Simulation summary

Within SevenNet-l3i5 (machine-learned potential), rhombohedral MgSrO2 (R-3m) is found to have a unit cell volume (hexagonal axes) of 161.5 Å³ and a number of formula units Z of 3.